PtTeSe4 (space group P-1, no. 2), 2D slab, 3 layers
functional: rVV10
cleaving energy: 0.48 J/m2

AsP (space group R-3m), sheet, 1 layer
functional: r2SCAN+D3(BJ)
cleaving energy: 0.38 J/m2

Sb2Te3 (antimony telluride) (space group P-3m1, no. 164), 2D slab, 1 layer
functional: SCAN+rVV10
cleaving energy: 0.28 J/m2

CrS2 (chromium disulfide) (space group R3m, no. 160), 2D slab, 4 layers
functional: r2SCAN+D3(BJ)
cleaving energy: 0.45 J/m2